We ran PBEsol on AlVSe4 [I-4] and found that its cell volume V (12 atoms) is 302.0 Å³ and its volume per atom is 25.17 Å³.